Task: estimate the r²SCAN result for Ca2 Ge1 Rh3 (R-3m, No. 166).
Answer: highest NQR line (Ge) 6.66 MHz

Task: estimate the r²SCAN result for Al1 Pd1 Rh1 Ti1 (I-4m2, No. 119).
Answer: highest NQR line (Pd) 7.71 MHz, field gradient Vzz (Al) 0.20 ×10²¹ V/m², field gradient's asymmetry (Al) 0.00, quadrupole coupling size (Al) 0.702 MHz and highest NQR line (Al) 0.211 MHz

Task: estimate the r²SCAN result for Cu1 O6 Sr2 Ta1 (Fm-3m, No. 225).
Answer: highest NQR line (O) 1.20 MHz

Task: estimate the r²SCAN result for Ba1 In2 Mg1 Zn2 (P-3m1, No. 164).
Answer: highest NQR line (In) 33.4 MHz

Q: What does r2SCAN+rVV10 give for Bi3 Ca2 Sn3 (P-62m, No. 189)?
A: The highest NQR line (Bi) is 45.1 MHz.

Q: What does r²SCAN give for spinel MgRh2O4?
A: The highest NQR line (O) is 0.381 MHz.

Task: estimate the r²SCAN result for B1 Ca1 Pd1 Pt3 (P6/mmm, No. 191).
Answer: highest NQR line (B) 0.255 MHz

Task: estimate the r2SCAN+U result for SrNi3Ti4O12 (Im-3).
Answer: highest NQR line (O) 0.426 MHz

Q: What does r²SCAN give for cubic double perovskite Pb2ScTaO6?
A: The highest NQR line (O) is 0.273 MHz.

Task: estimate the r2SCAN+U result for quadruple perovskite NaCu3Ru4O12.
Answer: highest NQR line (O) 1.57 MHz